ScSnS3 (R3) was studied in r2SCAN+rVV10, where its total spin moment equals 0.00 μB/formula unit.